Calculated properties

Calculations on rhombohedral Ni-Bi compound Ni$_{2}$Bi$_{3}$ (space group R$\bar{3}$c) with DFT-r2SCAN yield a cell volume V (hexagonal axes) of 664.8 Å³ and a number of formula units Z of 6.
Calculations on monoclinic ZrSnSi$_{2}$O$_{8}$ (space group Pm) with DFT-PBEsol yield a cell volume V of 203.4 Å³ and a number of formula units Z of 1.
With r²SCAN+D3(BJ), we obtain for monoclinic TiBr$_{2}$Cl$_{2}$ (space group C2) a cell volume V of 540.5 Å³ and a number of formula units Z of 4.
Calculations on Pd with DFT-r2SCAN yield a unit cell volume (4 atoms) of 60.15 Å³ and a volume per atom of 15.04 Å³.
With PET-OMat-S (machine-learned potential), we obtain for orthorhombic scandium gallium nitride Sc$_{2}$GaN$_{3}$ (space group Immm) a cell volume V (12 atoms) of 132.4 Å³.
Calculations on rhombohedral sodium ytterbium telluride NaYbTe$_{2}$ (space group R$\bar{3}$m) with DFT-PBE yield a volume of the unit cell (hexagonal axes) of 375.1 Å³ and a number of atoms in the cell of 12.
Calculations on Ru2AlNi (space group Pmm2) with DFT-PBEsol yield a cell volume (4 atoms) of 51.17 Å³.
Calculations on rhombohedral lithium osmium oxide LiOsO$_{3}$ (space group R$\bar{3}$c) with DFT-PBEsol yield a unit cell volume (hexagonal axes, Z = 6) of 292.6 Å³ and a volume per atom of 9.754 Å³.